Simulation summary

Sr5Al2Sb6 (space group Pbam), temperature: 300, bands: hse06, carriers: electrons, doping: 19 by AMSET without the carriers' screening of phonons (r2SCAN's bands fitted to HSE06's, with spin-orbit coupling) → Seebeck coefficient with 10¹⁹ electrons per cm³ at 300 K by AMSET -250 μV/K, peak power factor with electrons at 300 K by AMSET 8.4 μW/(cm K²), peak power factor with electrons at 300 K by AMSET along the best axis 12.5 μW/(cm K²), ratio of the best axis's peak power factor with electrons at 300 K by AMSET to the worst axis's at that doping 39.2, peak figure of merit with electrons at 300 K for an assumed lattice 0.22